First-principles data

With r2SCAN, we obtain for mercury(II) metavanadate (HgV<sub>2</sub>O<sub>6</sub>) (C2/m, No. 12) a net magnetic moment μ of 0.00 μB per atom.